Calculated properties

1. Cr2BiO5 (P212121): r²SCAN volume 11.8 Å³ per atom